Q: What does MACE-MPA-0 (machine-learned potential) give for InKSe2 in I-42d?
A: The cell volume (Z = 4) is 548.8 Å³ and the volume per atom is 34.30 Å³.

Q: What does PBE+D3(BJ) give for rhombohedral AlLaO3?
A: The cell volume (hexagonal axes) is 328.8 Å³ and the number of formula units Z is 6.

Task: estimate the r2SCAN+D3(BJ) result for C2H4O2SSe in Pc.
Answer: cell volume 229.2 Å³ and number of formula units Z 2

Q: What does r2SCAN+rVV10 give for ClIn3Te4 in Cm?
A: The cell volume (Z = 2) is 569.3 Å³.